Calculated properties

r2SCAN predicts that monoclinic silver plumbite (Ag2PbO2) (space group C2/c, no. 15) has a volume of the unit cell of 353.4 Å³ and a number of atoms in the cell of 20.
r2SCAN gives tetragonal AgMg2GaO4 (space group I-42m, no. 121) a volume of the unit cell of 202.0 Å³ and a number of formula units Z of 2.